At the GGA-PBEsol level, Sr3PbS (Pm-3m, #221) shows a highest zone-centre vibration of the computed cell of 282.2 cm⁻¹.

At the PET-OMAD-S (machine-learned potential) level, HfAg5 (P4/mmm, #123) shows a highest zone-centre vibration of the computed cell of 174.6 cm⁻¹.

At the PET-OMat-S (machine-learned potential) level, Sn2PbSTe2 (Cm, #8) (remark: doubtful: this method may have relaxed the cell to another structure than the given one) shows a highest zone-centre vibration of the computed cell of 178.5 cm⁻¹.

According to GGA-PBEsol, SnSi3O8 (P1, #1) has a highest zone-centre vibration of the computed cell of 1104 cm⁻¹.

At the SevenNet-l3i5 (machine-learned potential) level, B2 MnRh (remark: not the ground state) shows a highest zone-centre vibration of the computed cell of 189.6 cm⁻¹.

According to r²SCAN, Rb2KTaNb2O9 (P3m1, #156) has a highest zone-centre vibration of the computed cell of 875.2 cm⁻¹ and an energy of mixing from Rb2KNb3O9 and Rb2KTa3O9 in the P3m1 structure of 2.629 meV/atom.

At the GGA-PBEsol level, HfSiO4 (I41md, #109) shows a highest zone-centre vibration of the computed cell of 893.1 cm⁻¹.

According to GFN1-xTB (tight binding), Al8P3As4Sb (Pm, #6) has a highest zone-centre vibration of the computed cell of 428.3 cm⁻¹.

According to SevenNet-l3i5+D3(BJ) (machine-learned potential), Be2Br3Cl (P1, #1) has a highest zone-centre vibration of the computed cell of 621.1 cm⁻¹.